Simulation summary

formula  symmetry  system  theory  remark  result
LaPt3Al6  P21/m  -  DFT-r2SCAN  -  PDOS(E_F) of lanthanum 5d orbitals per eV per atom of La 0.72; PDOS(E_F) of lanthanum 4f orbitals per eV per atom of La 0.083; PDOS(E_F) of platinum 5d orbitals per eV per atom of Pt 0.18; PDOS(E_F) of aluminum 3p orbitals per eV per atom of Al 0.29
Gd₃ScO  Pm-3m, No. 221  at 6 GPa  HISS  not the ground state  DOS within ~0.2 eV of E_F 0.417 states/eV per atom; spin polarisation in the vicinity of the Fermi level 21.05 %; maximum atom-resolved spin moment 7.243 μB
NaIn(TeO3)2  Pbca  -  DFT-r2SCAN  -  CBM effective mass 1.20 m_e
hafnium monofluoride (HfF)  Pm-3m, No. 221  -  DFT-r2SCAN  -  formation energy -1.83 eV per atom